When Sr2PbSe3 (P-3m1) is calculated with vdW-DF-cx, the formation enthalpy is -1.73 eV/atom.